DFT results

With r²SCAN, we obtain for SmZn2Al2 (space group I4/mmm, No. 139) a permittivity at 633 nm (ε1) of 0.49 and a permittivity at 633 nm (ε2) of 25.

Calculations on Ca2AgGa2 (space group C2/m) with r²SCAN yield a permittivity at 633 nm (ε1) of -7.5 and a permittivity at 633 nm (ε2) of 15.

With r²SCAN, we obtain for Y4Mg3Cu (space group P4/mmm, No. 123) a permittivity at 633 nm (ε1) of -3.1 and a permittivity at 633 nm (ε2) of 15.

With r²SCAN, we obtain for Li5Au5Ge2 (space group R-3m, No. 166) a permittivity at 633 nm (ε1) of -6.2 and a permittivity at 633 nm (ε2) of 17.

Calculations on ThRu2GeSi (space group I4mm, No. 107) with r²SCAN yield a permittivity at 633 nm (ε1) of 10 and a permittivity at 633 nm (ε2) of 16.

Calculations on BaIrSi2 (space group R-3m, No. 166) with r²SCAN yield a permittivity at 633 nm (ε1) of -3.9 and a permittivity at 633 nm (ε2) of 7.3.

Calculations on TlSr4Al2O9 (space group I4/mmm, No. 139) with r²SCAN yield a permittivity at 633 nm (ε1) of 3.9 and a permittivity at 633 nm (ε2) of 1.4.

With r²SCAN, we obtain for CaScPt2Zn2 (space group P-3m1, No. 164) a permittivity at 633 nm (ε1) of -6.1 and a permittivity at 633 nm (ε2) of 13.

With r²SCAN, we obtain for Sc2PtSi (space group Amm2) a permittivity at 633 nm (ε1) of -0.46 and a permittivity at 633 nm (ε2) of 21.

With r²SCAN, we obtain for ThCo2Ge2 (space group I4/mmm, No. 139) a permittivity at 633 nm (ε1) of 7.9 and a permittivity at 633 nm (ε2) of 13.

Calculations on MgGa6Sn (space group P4/mmm) with r²SCAN yield a permittivity at 633 nm (ε1) of -52 and a permittivity at 633 nm (ε2) of 25.

Calculations on BaCu2In (space group R-3m) with r²SCAN yield a permittivity at 633 nm (ε1) of -8.7 and a permittivity at 633 nm (ε2) of 10.

With r²SCAN, we obtain for La2RhZn (space group P21/m) a permittivity at 633 nm (ε1) of -3.9 and a permittivity at 633 nm (ε2) of 15.

Calculations on MgPt9In2 (space group P4/mmm) with r²SCAN yield a permittivity at 633 nm (ε1) of 2.6 and a permittivity at 633 nm (ε2) of 39.

Calculations on ErMn2Si2 (space group I4/mmm, No. 139) with r²SCAN yield a permittivity at 633 nm (ε1) of 3.0 and a permittivity at 633 nm (ε2) of 18.

With r²SCAN, we obtain for Zr2AgGa2 (space group C2/m) a permittivity at 633 nm (ε1) of 0.36 and a permittivity at 633 nm (ε2) of 16.

With r²SCAN, we obtain for ScNbMn4 (space group R3m) a permittivity at 633 nm (ε1) of 2.7 and a permittivity at 633 nm (ε2) of 25.

With r²SCAN, we obtain for VCoPt2 (space group P4/mmm, No. 123) a permittivity at 633 nm (ε1) of -1.8 and a permittivity at 633 nm (ε2) of 49.

With r²SCAN, we obtain for Ca3Ag6Sn5 (space group Immm, No. 71) a permittivity at 633 nm (ε1) of -0.49 and a permittivity at 633 nm (ε2) of 22.

Calculations on SrNiCuGa (space group R3m) with r²SCAN yield a permittivity at 633 nm (ε1) of -3.7 and a permittivity at 633 nm (ε2) of 9.1.

Calculations on Ta10Ge6B (space group P-31m, No. 162) with r²SCAN yield a permittivity at 633 nm (ε1) of 2.9 and a permittivity at 633 nm (ε2) of 25.

With r²SCAN, we obtain for Sr5Au6 (space group Cmmm) a permittivity at 633 nm (ε1) of -2.9 and a permittivity at 633 nm (ε2) of 9.6.

With r²SCAN, we obtain for Sr2Ag6Al3 (space group R-3c) a permittivity at 633 nm (ε1) of -10 and a permittivity at 633 nm (ε2) of 18.

With r²SCAN, we obtain for Pa2OsSi2 (space group Immm, No. 71) a permittivity at 633 nm (ε1) of -4.0 and a permittivity at 633 nm (ε2) of 23.